Computed values

Task: estimate the r2SCAN with HSE06 band edges result for a gallium substitutional on germanium in Al2Ge2O7 [C2/c, No. 15].
Answer: zero phonon line (electron capture at charge 0) 3.97 eV, relaxation energy (electron capture at charge 0) 1.23 eV, mean phonon energy (electron capture at charge 0) 69 meV, lower bound on the Huang Rhys factor (electron capture at charge 0) 17.9, classical barrier to nonradiative capture (electron capture at charge 0) 1.51 eV and emission peak if radiative (electron capture at charge 0) 2.73 eV

Q: What does PBEsol give for Sc4BiSe3 [I4/mmm]?
A: The formation energy is -1.39 eV/atom.

Q: What does r2SCAN + spin-orbit coupling give for electron transport in InAlSnF6 [Cm, No. 8]?
A: The Seebeck coefficient at 600 K (doping 1e+18 per cm³) is -643 μV/K, the Seebeck coefficient at 600 K (doping 1e+19 per cm³) is -446 μV/K, the Seebeck coefficient at 600 K (doping 1e+20 per cm³) is -258 μV/K and the Seebeck coefficient at 600 K (doping 1e+21 per cm³) is -120 μV/K.

Q: What does r2SCAN give for half-Heusler VCoSn?
A: The static dielectric constant is 44.4.

Q: What does r2SCAN+U give for Mn2FeV3(PO4)6 [P1, No. 1]?
A: The bulk over shear modulus is 2.48, the longitudinal sound speed is 8.13 km/s, the transverse sound speed is 4.16 km/s, the mean sound speed is 4.66 km/s, the Debye temperature is 603 K and the minimum lattice thermal conductivity is 1.7 W/(m K).

Q: What does r2SCAN give for Sr2MgIrO6 [I4/m, No. 87]?
A: The bulk over shear modulus is 2.64, the longitudinal sound speed is 5.68 km/s, the transverse sound speed is 2.85 km/s, the mean sound speed is 3.19 km/s, the Debye temperature is 413 K and the minimum lattice thermal conductivity is 1.2 W/(m K).

Task: estimate the r2SCAN result for Mg3Zn2In2 [C2/m, No. 12].
Answer: width of hyperbolic range 0.00 eV and mean interband ε2 from 800 to 2500 nm 50

Task: estimate the r2SCAN result for LuNi2Si2 [I4/mmm, No. 139].
Answer: resistivity times mean free path along worst axis 11.5 ×10⁻¹⁶ Ω m²